Computed values

| crystal | symmetry | system | functional | remark | result |
|---|---|---|---|---|---|
| tetragonal ordered Mg0.5Cd0.5Te0.75Se0.25 | P-4m2 | - | HSE06 | - | computed band-gap energy 2.1 eV |
| tetragonal LaOBr(001) on top of cuprite Cu2O(110) | - | - | r2SCAN+rVV10 with HSE06 band edges | - | valence-band offset (LaOBr minus Cu2O) -3.65 eV; conduction-band offset (LaOBr minus Cu2O) -0.582 eV |
| tetragonal Sc5RuAl4 | P4/mmm | (100) surface, terminated by Al (out of RuAl4) over 5 Sc and, on the other side, terminated by RuAl3 (out of RuAl4) over 5 Sc | r²SCAN | - | averaged surface energy E_surf 1.82 J/m^2; mean tensile surface stress τ (in-plane average) 1.0 N/m |
| LaFeNi | Imma | - | r²SCAN | - | ρλ along the worst axis 31.2 ×10⁻¹⁶ Ω m² |
| orthorhombic HfPdSb | Pnma | (001) surface, terminated by Pd over Sb | r²SCAN | - | azimuthally averaged tensile surface stress 1.5 N/m |
| orthorhombic Mg3Ru | Pmmn | - | r²SCAN | - | computed band-gap energy 0.0 eV |
| monoclinic PtAu8Zn2 | C2/m | - | r²SCAN | - | perceptual lightness L* 83; colour parameter a* 3; CIELAB yellow-blue coordinate b* 10; C* 11 |
| tetragonal Hf3Rh2Cu | P4/mmm | - | r²SCAN | - | Hf 5d contribution to N(E_F) in states per eV per Hf atom 0.76; Rh 4d contribution to N(E_F) in states per eV per Rh atom 0.47; Cu 3d contribution to N(E_F) in states per eV per Cu atom 0.20 |
| rhombohedral Ni3Se2(10-11) on orthorhombic HfSi(110) | - | - | r2SCAN+rVV10 | - | interface separation energy 2.17 J/m^2; shortest nearest-neighbor distance across the interface 2.14 Å; interfacial contact potential 0.57 eV |
| tetragonal double perovskite Sr2GaSbO6 | - | - | r²SCAN | - | electron Fröhlich parameter α_e 1.57; binding energy of the electron polaron 103 meV; polaron mass for electrons 0.40 mₑ; mean polar LO phonon energy 64 meV |
| columbite-type MgV2O6 | Pbcn | Mo on V's site, in the growth that favours it most | r2SCAN with HSE06 band edges | further charges may be stable | formation energy (charge 0, Fermi level at VBM) 0.10 eV |
| triclinic manganese trichloride | P-1 | - | r2SCAN+U+rVV10 | - | net spin moment 0.0 μ_B/atom |
| spinel Er2MgSe4 | - | Ca_Er center | r2SCAN+rVV10 with HSE06 band edges | further charges may be stable | N_unpaired (excluding 4f, q = 0) 1; N_unpaired (excluding 4f, q = -1) 0.00 |
| tetragonal TiNb2Mn3 | P4/mmm | uniaxially strained by +1% along [100], zero transverse strain | PBEsol | - | computed band-gap energy 0.0 eV |
| monoclinic K3Zn2PtO6 | C2/m | - | HSE06 | - | computed band gap in one spin channel 4.34 eV |
| orthorhombic BaSr2S3 | Immm | - | HSE06 | - | E_f -2.3 eV/atom |